HgMgSeTe [P3m1, #156] by GGA-PBEsol → unit-cell volume 246.6 Å³, number of formula units Z 2, volume per atom 30.83 Å³
MgPd3Ag2 [P-3m1] by EAM (force field) → unit-cell volume 100.1 Å³, number of atoms in the cell 6, volume per atom 16.69 Å³
Cr3MoFeCoB4 [Pm, #6] by GGA-PBE → unit-cell volume (10 atoms) 92.07 Å³
Na4ErY3Se8 [R-3m, #166] by r²SCAN+rVV10 → unit-cell volume (hexagonal axes, Z = 3) 1200 Å³
ScIrGe [P4/nmm, #129] by r²SCAN → unit-cell volume 105.5 Å³, number of formula units Z 2
BaAu2GeS4 [Pban, #50] by r²SCAN → unit-cell volume (Z = 2) 424.8 Å³
Au2Ag3 [R-3m, #166] by GGA-PBEsol → unit-cell volume (hexagonal axes, Z = 3) 250.9 Å³, volume per atom 16.73 Å³
UNb3 [P4/mmm, #123] by GGA-PBE → unit-cell volume 76.20 Å³, number of atoms in the cell 4, volume per atom 19.05 Å³